* AgCuCdSiSe$_{4}$ (I$\bar{4}$), chromium at the copper position: r²SCAN with HSE06 band edges (remark: further charges may be stable) unpaired-spin count for q = +1 4, unpaired-spin count for q = 0 5